Simulation summary

Within r2SCAN, Mn<sub>2</sub>PdRh (Cmmm) is found to have a bulk modulus B<sub>0</sub> of 155 GPa.

Pd<sub>15</sub>ThY<sub>4</sub> (P4/mmm) was studied in r2SCAN, where its bulk modulus B<sub>0</sub> equals 140 GPa.